Simulation summary

r²SCAN run on DyMn6Sn6 (space group P6/mmm, hexagonal) (remark: 4f moments left out; the magnetic order is undecided) finished: net magnetic moment = 0.00 μB/formula unit
r²SCANh run on LiCu11(PO4)4 (space group Cm) finished: net magnetic moment = 0.00 μB/formula unit